Calculated properties

Calculations on negative charge carriers (e⁻) in Ruddlesden-Popper strontium orthotitanate [I4/mmm] with HSE06 + SOC yield a thermoelectric power at 600 K and a carrier density of 1e+18 cm⁻³ of -599 μV/K, a thermoelectric power at 600 K and a carrier density of 1e+19 cm⁻³ of -401 μV/K, a thermoelectric power at 600 K and a carrier density of 1e+20 cm⁻³ of -203 μV/K and a thermoelectric power at 600 K and a carrier density of 1e+21 cm⁻³ of -41 μV/K.
Calculations on holes in orthorhombic distrontium germanide with HSE06 + SOC yield a thermoelectric power at 600 K and a carrier density of 1e+18 cm⁻³ of 613 μV/K, a thermoelectric power at 600 K and a carrier density of 1e+19 cm⁻³ of 416 μV/K, a thermoelectric power at 600 K and a carrier density of 1e+20 cm⁻³ of 228 μV/K and a thermoelectric power at 600 K and a carrier density of 1e+21 cm⁻³ of 87 μV/K.
Calculations on electrons in TiPdSi [Pnma] with r2SCAN + SOC (remark: The undoped crystal's own electrons and holes change the coefficient by 10 μV/K or more up to 10²⁰ per cm³ at 300 K, up to 10²¹ at 600 K and up to 10²¹ at 900 K, and the second set's often at heavier doping and lower temperature too. Those values, of which some even have their sign reversed, hang on the overlap, and on giving electrons and holes the same relaxation time. HSE06 gives these bands no gap) yield a thermoelectric power at 600 K and a carrier density of 1e+18 cm⁻³ of 23 μV/K, a thermoelectric power at 600 K and a carrier density of 1e+19 cm⁻³ of 22 μV/K, a thermoelectric power at 600 K and a carrier density of 1e+20 cm⁻³ of 13 μV/K and a thermoelectric power at 600 K and a carrier density of 1e+21 cm⁻³ of -54 μV/K.
With HSE06 + SOC, we obtain for holes in CaMgGe [Pnma] a thermoelectric power at 600 K and a carrier density of 1e+19 cm⁻³ of 226 μV/K, a thermoelectric power at 600 K and a carrier density of 1e+20 cm⁻³ of 136 μV/K and a thermoelectric power at 600 K and a carrier density of 1e+21 cm⁻³ of 68 μV/K.
With r2SCAN + SOC, we obtain for holes in Sr4HfTi3O12 [Cmmm] a thermoelectric power at 600 K and a carrier density of 1e+18 cm⁻³ of 804 μV/K, a thermoelectric power at 600 K and a carrier density of 1e+19 cm⁻³ of 606 μV/K, a thermoelectric power at 600 K and a carrier density of 1e+20 cm⁻³ of 408 μV/K and a thermoelectric power at 600 K and a carrier density of 1e+21 cm⁻³ of 214 μV/K.
Calculations on holes in SrB6 [Pm-3m] with r2SCAN + SOC (remark: The undoped crystal's own electrons and holes change the coefficient by 10 μV/K or more up to 10¹⁹ per cm³ at 300 K, up to 10²⁰ at 600 K and up to 10²⁰ at 900 K, and the second set's often at heavier doping and lower temperature too. Those values hang on the gap, and on giving electrons and holes the same relaxation time. r2SCAN usually makes a gap too narrow. HSE06 gives these bands a gap of 0.41 eV) yield a thermoelectric power at 600 K and a carrier density of 1e+18 cm⁻³ of 13 μV/K, a thermoelectric power at 600 K and a carrier density of 1e+19 cm⁻³ of 37 μV/K, a thermoelectric power at 600 K and a carrier density of 1e+20 cm⁻³ of 148 μV/K and a thermoelectric power at 600 K and a carrier density of 1e+21 cm⁻³ of 74 μV/K.
Calculations on electrons in Rb2CO3 [P21/c] with r2SCAN + SOC yield a thermoelectric power at 600 K and a carrier density of 1e+18 cm⁻³ of -511 μV/K, a thermoelectric power at 600 K and a carrier density of 1e+19 cm⁻³ of -315 μV/K and a thermoelectric power at 600 K and a carrier density of 1e+20 cm⁻³ of -138 μV/K.
With r2SCAN + SOC, we obtain for negative charge carriers (e⁻) in Tl2TeCl6 [Fm-3m] a thermoelectric power at 600 K and a carrier density of 1e+18 cm⁻³ of -657 μV/K, a thermoelectric power at 600 K and a carrier density of 1e+19 cm⁻³ of -459 μV/K, a thermoelectric power at 600 K and a carrier density of 1e+20 cm⁻³ of -266 μV/K and a thermoelectric power at 600 K and a carrier density of 1e+21 cm⁻³ of -95 μV/K.
With HSE06 + SOC, we obtain for negative charge carriers (e⁻) in Ca2P2O7·2H2O [P-1] a thermoelectric power at 600 K and a carrier density of 1e+18 cm⁻³ of -503 μV/K, a thermoelectric power at 600 K and a carrier density of 1e+19 cm⁻³ of -307 μV/K and a thermoelectric power at 600 K and a carrier density of 1e+20 cm⁻³ of -131 μV/K.
Calculations on electrons in NbOCl3 [P-421m] with HSE06 + SOC (remark: The electrons are so heavy that they may hop rather than move in bands, which the calculation assumes) yield a thermoelectric power at 600 K and a carrier density of 1e+18 cm⁻³ of -866 μV/K, a thermoelectric power at 600 K and a carrier density of 1e+19 cm⁻³ of -668 μV/K, a thermoelectric power at 600 K and a carrier density of 1e+20 cm⁻³ of -470 μV/K and a thermoelectric power at 600 K and a carrier density of 1e+21 cm⁻³ of -276 μV/K.
Calculations on negative charge carriers (e⁻) in Ca2ScNbO6 [P21/c] with HSE06 + SOC yield a thermoelectric power at 600 K and a carrier density of 1e+18 cm⁻³ of -696 μV/K, a thermoelectric power at 600 K and a carrier density of 1e+19 cm⁻³ of -500 μV/K, a thermoelectric power at 600 K and a carrier density of 1e+20 cm⁻³ of -315 μV/K and a thermoelectric power at 600 K and a carrier density of 1e+21 cm⁻³ of -158 μV/K.
Calculations on holes in BaMg(CO3)2 [R-3c] with HSE06 + SOC yield a thermoelectric power at 600 K and a carrier density of 1e+18 cm⁻³ of 716 μV/K, a thermoelectric power at 600 K and a carrier density of 1e+19 cm⁻³ of 518 μV/K, a thermoelectric power at 600 K and a carrier density of 1e+20 cm⁻³ of 322 μV/K and a thermoelectric power at 600 K and a carrier density of 1e+21 cm⁻³ of 143 μV/K.
Calculations on electrons in Na2Ga2GeS6 [Fdd2] with HSE06 + SOC yield a thermoelectric power at 600 K and a carrier density of 1e+18 cm⁻³ of -494 μV/K, a thermoelectric power at 600 K and a carrier density of 1e+19 cm⁻³ of -303 μV/K, a thermoelectric power at 600 K and a carrier density of 1e+20 cm⁻³ of -152 μV/K and a thermoelectric power at 600 K and a carrier density of 1e+21 cm⁻³ of -51 μV/K.
With r2SCAN + SOC, we obtain for holes in PZT 40/60 [Pmm2] a thermoelectric power at 600 K and a carrier density of 1e+18 cm⁻³ of 576 μV/K, a thermoelectric power at 600 K and a carrier density of 1e+19 cm⁻³ of 379 μV/K, a thermoelectric power at 600 K and a carrier density of 1e+20 cm⁻³ of 188 μV/K and a thermoelectric power at 600 K and a carrier density of 1e+21 cm⁻³ of 72 μV/K.
With r2SCAN + SOC, we obtain for negative charge carriers (e⁻) in Hf3Ir5B2 [P4/mbm] (remark: The undoped crystal's own electrons and holes change the coefficient by 10 μV/K or more up to 10²¹ per cm³ at 300 K, up to 10²¹ at 600 K and up to 10²¹ at 900 K, and the second set's often at heavier doping and lower temperature too. Those values hang on the overlap, and on giving electrons and holes the same relaxation time. r2SCAN can close a real gap. HSE06 gives these bands no gap) a thermoelectric power at 600 K and a carrier density of 1e+18 cm⁻³ of -2 μV/K, a thermoelectric power at 600 K and a carrier density of 1e+19 cm⁻³ of -2 μV/K, a thermoelectric power at 600 K and a carrier density of 1e+20 cm⁻³ of -2 μV/K and a thermoelectric power at 600 K and a carrier density of 1e+21 cm⁻³ of -1 μV/K.
Calculations on electrons in NiSiTe [Pca21] with HSE06 + SOC yield a thermoelectric power at 600 K and a carrier density of 1e+18 cm⁻³ of 61 μV/K, a thermoelectric power at 600 K and a carrier density of 1e+19 cm⁻³ of 61 μV/K, a thermoelectric power at 600 K and a carrier density of 1e+20 cm⁻³ of 53 μV/K and a thermoelectric power at 600 K and a carrier density of 1e+21 cm⁻³ of -36 μV/K.
Calculations on negative charge carriers (e⁻) in G-lanthanum disilicate [P21/c] with r2SCAN + SOC (remark: The electrons are so heavy that they may hop rather than move in bands, which the calculation assumes) yield a thermoelectric power at 600 K and a carrier density of 1e+18 cm⁻³ of -828 μV/K, a thermoelectric power at 600 K and a carrier density of 1e+19 cm⁻³ of -630 μV/K, a thermoelectric power at 600 K and a carrier density of 1e+20 cm⁻³ of -431 μV/K and a thermoelectric power at 600 K and a carrier density of 1e+21 cm⁻³ of -233 μV/K.
With r2SCAN + SOC, we obtain for holes in YMoN3 [C2/c] a thermoelectric power at 600 K and a carrier density of 1e+18 cm⁻³ of 645 μV/K, a thermoelectric power at 600 K and a carrier density of 1e+19 cm⁻³ of 448 μV/K, a thermoelectric power at 600 K and a carrier density of 1e+20 cm⁻³ of 258 μV/K and a thermoelectric power at 600 K and a carrier density of 1e+21 cm⁻³ of 126 μV/K.
Calculations on holes in BaAg2SnS4 [I222] with r2SCAN + SOC (remark: The undoped crystal's own electrons and holes change the coefficient by 10 μV/K or more up to 10¹⁸ per cm³ at 900 K, and the second set's often at heavier doping and lower temperature too. Those values hang on the gap, and on giving electrons and holes the same relaxation time. r2SCAN usually makes a gap too narrow. HSE06 gives these bands a gap of 1.38 eV) yield a thermoelectric power at 600 K and a carrier density of 1e+18 cm⁻³ of 497 μV/K, a thermoelectric power at 600 K and a carrier density of 1e+19 cm⁻³ of 301 μV/K and a thermoelectric power at 600 K and a carrier density of 1e+20 cm⁻³ of 128 μV/K.
With r2SCAN + SOC, we obtain for holes in pavonite (AgBi3S5) (remark: The undoped crystal's own electrons and holes change the coefficient by 10 μV/K or more up to 10¹⁹ per cm³ at 600 K and up to 10²⁰ at 900 K, and the second set's often at heavier doping and lower temperature too. Those values, of which some even have their sign reversed, hang on the gap, and on giving electrons and holes the same relaxation time. r2SCAN usually makes a gap too narrow) a thermoelectric power at 600 K and a carrier density of 1e+19 cm⁻³ of 354 μV/K, a thermoelectric power at 600 K and a carrier density of 1e+20 cm⁻³ of 254 μV/K and a thermoelectric power at 600 K and a carrier density of 1e+21 cm⁻³ of 106 μV/K.
Calculations on negative charge carriers (e⁻) in Bi2Ge3Te6 [R-3m] with HSE06 + SOC yield a thermoelectric power at 600 K and a carrier density of 1e+20 cm⁻³ of -88 μV/K.
With HSE06 + SOC, we obtain for negative charge carriers (e⁻) in silver thiocyanate [C2/c] a thermoelectric power at 600 K and a carrier density of 1e+18 cm⁻³ of -625 μV/K, a thermoelectric power at 600 K and a carrier density of 1e+19 cm⁻³ of -428 μV/K, a thermoelectric power at 600 K and a carrier density of 1e+20 cm⁻³ of -239 μV/K and a thermoelectric power at 600 K and a carrier density of 1e+21 cm⁻³ of -106 μV/K.
With r2SCAN + SOC, we obtain for negative charge carriers (e⁻) in β-magnesium sulfate a thermoelectric power at 600 K and a carrier density of 1e+18 cm⁻³ of -497 μV/K, a thermoelectric power at 600 K and a carrier density of 1e+19 cm⁻³ of -301 μV/K and a thermoelectric power at 600 K and a carrier density of 1e+20 cm⁻³ of -126 μV/K.
With HSE06 + SOC, we obtain for holes in lizardite (Mg3Si2O5(OH)4) [P31m] a thermoelectric power at 600 K and a carrier density of 1e+18 cm⁻³ of 813 μV/K, a thermoelectric power at 600 K and a carrier density of 1e+19 cm⁻³ of 615 μV/K, a thermoelectric power at 600 K and a carrier density of 1e+20 cm⁻³ of 416 μV/K and a thermoelectric power at 600 K and a carrier density of 1e+21 cm⁻³ of 218 μV/K.
Calculations on negative charge carriers (e⁻) in Zn2(HPO3)2·5H2O [P-1] with r2SCAN + SOC yield a thermoelectric power at 600 K and a carrier density of 1e+18 cm⁻³ of -600 μV/K, a thermoelectric power at 600 K and a carrier density of 1e+19 cm⁻³ of -402 μV/K, a thermoelectric power at 600 K and a carrier density of 1e+20 cm⁻³ of -213 μV/K and a thermoelectric power at 600 K and a carrier density of 1e+21 cm⁻³ of -56 μV/K.
Calculations on holes in Cd2ZnS3 [Imm2] with r2SCAN + SOC yield a thermoelectric power at 600 K and a carrier density of 1e+18 cm⁻³ of 680 μV/K, a thermoelectric power at 600 K and a carrier density of 1e+19 cm⁻³ of 482 μV/K, a thermoelectric power at 600 K and a carrier density of 1e+20 cm⁻³ of 292 μV/K and a thermoelectric power at 600 K and a carrier density of 1e+21 cm⁻³ of 127 μV/K.
With HSE06 + SOC, we obtain for holes in LaPdScTe3 [P21/m] a thermoelectric power at 600 K and a carrier density of 1e+18 cm⁻³ of -8 μV/K, a thermoelectric power at 600 K and a carrier density of 1e+19 cm⁻³ of 2 μV/K, a thermoelectric power at 600 K and a carrier density of 1e+20 cm⁻³ of 63 μV/K and a thermoelectric power at 600 K and a carrier density of 1e+21 cm⁻³ of 12 μV/K.
With r2SCAN + SOC, we obtain for holes in HgZnTe2 [I-42d] (remark: The undoped crystal's own electrons and holes change the coefficient by 10 μV/K or more up to 10¹⁸ per cm³ at 600 K and up to 10¹⁹ at 900 K, and the second set's often at heavier doping and lower temperature too. Those values, of which some even have their sign reversed, hang on the gap, and on giving electrons and holes the same relaxation time. r2SCAN usually makes a gap too narrow. HSE06 gives these bands a gap of 0.79 eV) a thermoelectric power at 600 K and a carrier density of 1e+18 cm⁻³ of 374 μV/K, a thermoelectric power at 600 K and a carrier density of 1e+19 cm⁻³ of 339 μV/K, a thermoelectric power at 600 K and a carrier density of 1e+20 cm⁻³ of 161 μV/K and a thermoelectric power at 600 K and a carrier density of 1e+21 cm⁻³ of 55 μV/K.
Calculations on electrons in Cs6OCl4 [R-3c] with r2SCAN + SOC yield a thermoelectric power at 600 K and a carrier density of 1e+18 cm⁻³ of -474 μV/K, a thermoelectric power at 600 K and a carrier density of 1e+19 cm⁻³ of -279 μV/K and a thermoelectric power at 600 K and a carrier density of 1e+20 cm⁻³ of -111 μV/K.
Calculations on negative charge carriers (e⁻) in Mg2Ga2S5 [P-3m1] with r2SCAN + SOC yield a thermoelectric power at 600 K and a carrier density of 1e+18 cm⁻³ of -419 μV/K, a thermoelectric power at 600 K and a carrier density of 1e+19 cm⁻³ of -229 μV/K and a thermoelectric power at 600 K and a carrier density of 1e+20 cm⁻³ of -96 μV/K.
Calculations on holes in Ca4Al2Si2O11 [C2] with r2SCAN + SOC yield a thermoelectric power at 600 K and a carrier density of 1e+18 cm⁻³ of 831 μV/K, a thermoelectric power at 600 K and a carrier density of 1e+19 cm⁻³ of 632 μV/K, a thermoelectric power at 600 K and a carrier density of 1e+20 cm⁻³ of 434 μV/K and a thermoelectric power at 600 K and a carrier density of 1e+21 cm⁻³ of 232 μV/K.
Calculations on holes in Sr6SbP3 [P21/m] with r2SCAN + SOC (remark: The undoped crystal's own electrons and holes change the coefficient by 10 μV/K or more up to 10¹⁸ per cm³ at 900 K, and the second set's often at heavier doping and lower temperature too. Those values hang on the gap, and on giving electrons and holes the same relaxation time. r2SCAN usually makes a gap too narrow. HSE06 gives these bands a gap of 1.28 eV) yield a thermoelectric power at 600 K and a carrier density of 1e+18 cm⁻³ of 625 μV/K, a thermoelectric power at 600 K and a carrier density of 1e+19 cm⁻³ of 427 μV/K, a thermoelectric power at 600 K and a carrier density of 1e+20 cm⁻³ of 228 μV/K and a thermoelectric power at 600 K and a carrier density of 1e+21 cm⁻³ of 15 μV/K.